We ran r2SCAN on Sc4Ag3Ga2 (C2/m) and found that its net moment is 0.00 μB per formula unit.

When NpNi2Ge2 (I4/mmm) is calculated with PBEsol (remark: not the ground state; doubtful), the magnetic moment is 3.72 μB/formula unit.

We ran r2SCAN on Co6Ni4Pd3Cu11 (P2/m) (remark: the magnetic order is undecided) and found that its magnetic moment is 13.88 μB/formula unit.

We ran r²SCAN+rVV10 on KSrCl3 (Cmcm) and found that its total magnetic moment is 0.00 μB per formula unit.

When AgMgScBr6 (P312) is calculated with optB86b-vdW, the magnetic moment is 0.00 μB per formula unit.

When W2Mo2O11Cl2 (C2) is calculated with r²SCAN+rVV10, the total magnetic moment is 0.00 μB/formula unit.

When SmInO3 (Pnma) is calculated with r2SCAN (remark: 4f moments left out), the total spin moment is 0.00 μB/formula unit.

We ran rev-vdW-DF2 on LuCoC2 (Amm2) and found that its total spin moment is 0.00 μB/formula unit.

We ran r2SCAN on KFe2Se3 (Cmcm) and found that its net moment is 0.00 μB per formula unit.

When RbLiNpO3 (Cmcm) is calculated with r2SCAN, the magnetic moment per formula unit is 3.0 μB.

When Li2Cu2O3 (Immm) is calculated with r2SCAN, the magnetic moment is 0.00 μB/formula unit.

We ran r2SCAN on RbNa2Np2O7 (I4/mmm) and found that its total magnetic moment is 1.00 μB/formula unit.

We ran r2SCAN on Ti5N6 (P3) and found that its net moment per formula unit is 0.00 μB.

We ran r2SCAN on HgCd2I6 (I-42m) and found that its magnetic moment per formula unit is 0.00 μB.

We ran r2SCAN on Ho2RhCu2 (P4/mbm) (remark: 4f moments left out) and found that its magnetic moment is 0.00 μB per formula unit.

When AgTiF6 (P-1) is calculated with r2SCAN, the net moment per formula unit is 0.00 μB.

When CaCu3V4O12 (Im-3) is calculated with r2SCAN, the magnetic moment per formula unit is 1.0 μB.

We ran r2SCAN on Sr2Ce2Ge2O (I4/mmm) and found that its magnetic moment is 1.97 μB/formula unit.

When Co2PdNi (P21/m) is calculated with WC (remark: another spin order may be lower), the net magnetic moment per formula unit is 4.39 μB.

When CuNiO(PO4) (C2/c) is calculated with r2SCAN, the magnetic moment is 0.00 μB per formula unit.

We ran PBEsol on La3BC2N (Cmcm) and found that its net magnetic moment is 0.00 μB per formula unit.

When Pt4Co4Ga (I4/mmm) is calculated with HSE06, the net magnetic moment per formula unit is 9.79 μB.

We ran r2SCAN on V6O7 (Fm-3m) and found that its total spin moment is 0.05 μB per formula unit.

We ran HSE06 on Na2MnCl4 (Pbam) (remark: other calculations of this phase find no net moment) and found that its net magnetic moment is 5.00 μB per formula unit.